According to optB86b-vdW, PdO2 in P63mc, hexagonal has a unit-cell volume (6 atoms) of 69.60 Å³.
According to PET-MAD-S 1.6 (machine-learned potential), In2AsSb in R3m, rhombohedral has a unit-cell volume (hexagonal axes, 24 atoms) of 757.9 Å³ and a volume per atom of 31.58 Å³.
At the PBE+D3 level, GdAs in Fm-3m shows a unit-cell volume (8 atoms) of 196.2 Å³.
According to vdW-DF-cx, NbIrGe in P-6m2, hexagonal has a unit-cell volume (3 atoms) of 46.40 Å³.
According to HSE06+D3, Bi2SnTe4 in R-3m, rhombohedral has a unit-cell volume (hexagonal axes) of 678.7 Å³ and a number of atoms in the cell of 21.
According to rigid-ion Morse (force field), monoclinic ZrO2 has a unit-cell volume (12 atoms) of 141.6 Å³ and a volume per atom of 11.80 Å³.
At the r²SCAN level, TiTaC2 in Pmmn shows a unit-cell volume of 85.20 Å³, a number of atoms in the cell of 8 and a volume per atom of 10.65 Å³.
According to GGA-PBEsol, MgGeN2 in R-3m, rhombohedral has a unit-cell volume (hexagonal axes) of 113.5 Å³, a number of atoms in the cell of 12 and a volume per atom of 9.454 Å³.
According to r2SCAN+D4, Y3C2 in P-3m1 has a unit-cell volume (5 atoms) of 105.2 Å³.
According to r²SCAN, ScHf3Zr2 in P-62m has a unit-cell volume of 137.6 Å³, a number of atoms in the cell of 6 and a volume per atom of 22.93 Å³.
According to r2SCAN+U, ZnNiO2 in R-3m, rhombohedral has a unit-cell volume (hexagonal axes, Z = 3) of 113.4 Å³ and a volume per atom of 9.450 Å³.
According to r²SCAN, KNiF5 in C2/c, monoclinic has a unit-cell volume of 378.6 Å³ and a number of atoms in the cell of 28.
According to HSE, Mg5ZnO6 in P-4m2 has a unit-cell volume (12 atoms) of 173.8 Å³.
At the r²SCAN level, Ba4Te3S in Pm-3m shows a unit-cell volume of 332.8 Å³ and a number of formula units Z of 1.
According to r²SCAN, BaTa2O6 in Fm-3m, cubic has a unit-cell volume of 508.0 Å³ and a number of formula units Z of 4.
At the r2SCAN+D3(BJ) level, Hf3S3Se2Te in R3, rhombohedral shows a unit-cell volume (hexagonal axes) of 673.5 Å³ and a number of atoms in the cell of 27.
At the r2SCAN+D3(BJ) level, Bi4STe5 in Cm shows a unit-cell volume of 672.6 Å³ and a number of atoms in the cell of 20.
At the HSE06+D3(BJ) level, ScFBrI in R3m shows a unit-cell volume (hexagonal axes, Z = 3) of 266.7 Å³.
At the r2SCAN+rVV10 level, marcasite-type RuTe2 in Pnnm shows a unit-cell volume of 137.2 Å³ and a number of atoms in the cell of 6.
At the r²SCAN level, Ti2Ir3Au in P4/nmm, tetragonal shows a unit-cell volume (12 atoms) of 184.1 Å³.
According to r2SCAN+D4, AuSbSe in Pca21, orthorhombic has a unit-cell volume (Z = 4) of 316.9 Å³.
According to r²SCAN, Mn2Os(CN)6 in P-31m, trigonal has a unit-cell volume of 212.7 Å³ and a number of formula units Z of 1.
At the GGA-PBE level, Mg5S3Se2 in R3m, rhombohedral shows a unit-cell volume (hexagonal axes, 30 atoms) of 735.9 Å³.
At the r²SCAN level, Hf2SiN4 in C2/m, monoclinic shows a unit-cell volume of 325.1 Å³, a number of atoms in the cell of 28 and a volume per atom of 11.61 Å³.